Within PBEsol, MgLa₂Al in Fm3̄m (remark: without LO-TO splitting) is found to have a highest optical phonon frequency at Γ of 205 cm⁻¹.
Ba₂V(BO₃)₂ in C2/m was studied in r2SCAN+U (remark: without LO-TO splitting), where its highest optical phonon frequency at Γ equals 1218 cm⁻¹.
V₂MoFe in Fm3̄m was studied in BLYP (remark: without LO-TO splitting), where its highest optical phonon frequency at Γ equals 240 cm⁻¹.
La₃Sc₅O₁₂ in Ia3̄d was studied in r2SCAN (remark: without LO-TO splitting), where its highest optical phonon frequency at Γ equals 715 cm⁻¹.